DFT results

Compound & Symmetry & Method & Result & measured \\
\hline
Al2Sn & Fm-3m & r2SCAN+D3(BJ)-ATM & lowest optical phonon at the zone centre (negative if imaginary) 163.5 cm⁻¹ & - \\
HfNiB$_4$ & #65 & r²SCAN & calculated band gap 0.00 eV & - \\
rock-salt CsF & Fm-3m & PBEsol & elastic constant C44 7.68 GPa; Poisson's ratio (Hill average) 0.316; longitudinal speed of sound in a polycrystal 2.918 km/s; transverse speed of sound in a polycrystal 1.515 km/s; elastic Debye temperature 169.4 K & C44 = 7.03 GPa (NaCl structure, single crystal, 298 K, adiabatic, ultrasonic), Poisson's ratio = 0.323 (NaCl structure, polycrystal, 298 K, Voigt-Reuss-Hill average of single-crystal constants, from single-crystal elastic constants), Debye temperature = 245 K \\
TiNb$_2$C$_3$ & #164 & PBEsol & volume 10.7 Å³/atom & - \\